Within GGA-PBEsol, ordered In₀.₇₅Ga₀.₂₅Sb (I4̄2m, No. 121) is found to have a bulk modulus of 45 GPa.

Within r²SCAN+rVV10, C11H11NO3 (P-1) is found to have an elastic constant C45 of -0.2 GPa, an elastic constant C46 of -0.5 GPa and an elastic constant C56 of 1.2 GPa.

Within r²SCAN+rVV10, the tetragonal CdZnTe₂(100) [zincblende (110)]/cubic InSb(110) heterojunction (remark: not checked against measurements) is found to have a valence-band offset (film minus the substrate) of -0.59 eV and a conduction-band offset (film minus the substrate) of 0.64 eV.

Ag₂MgZr₂F₁₄ (C2/m, No. 12) was studied in r²SCAN, where its elastic constant C46 equals 7.6 GPa.

Sr₃La₂Al₂O₇(O₂)₂ (C2/c, No. 15) was studied in r²SCAN, where its enthalpy of formation equals -3.02 eV atom⁻¹.

As measured, CrCl2 (Pnnm) has an ordered moment of 3.86 μB (distorted rutile, for Cr). Within r²SCAN+D3, CrCl2 (Pnnm) (remark: D3 may have made this false) is found to have a Cr spin moment of 3.39 μ_B.

Within r²SCAN, Ta₂Cr₃B₄ (P2₁/c, No. 14) is found to have an elastic constant C11 of 582 GPa, an elastic constant C12 of 191 GPa, an elastic constant C13 of 161 GPa, an elastic constant C22 of 589 GPa, an elastic constant C23 of 152 GPa and an elastic constant C33 of 596 GPa.

Cd₂Co₃O₈ (C2/m, No. 12) was studied in r²SCAN, where its bulk modulus equals 168 GPa.

BiZn₂VO₆ (P1̄, No. 2) was studied in r²SCAN shifted to the HSE06 gap, where its refractive index in the long-wavelength limit equals 2.13, its electronic contribution to the dielectric constant equals 4.55, its n(589 nm) equals 2.20, its birefringence in the long-wavelength limit equals 0.054, its birefringence at 589 nm equals 0.058 and its V-number equals 22.

Within r²SCAN+U, Ba₂CrSbO₆ (Fm3̄m, No. 225) is found to have an average phonon frequency of the Ba atoms of 124 1/cm, an average phonon frequency of the Cr atoms of 273 1/cm, an average phonon frequency of the Sb atoms of 244 1/cm and an average phonon frequency of the O atoms of 393 1/cm.

Within r²SCAN+rVV10, cubic FeCo(110) on orthorhombic Sb₂S₃(100) (remark: this method failed a lab check: work of separation) is found to have a work of interfacial separation of 1.67 J m-2.

Within r²SCAN, La₄O₄Se₃ (Amm2, No. 38) (at 300 K) is found to have a median free path of the heat carriers of 25 nm, a median v_g (heat carriers) of 2.3 km/s and a median heat-carrier lifetime of 11 ps.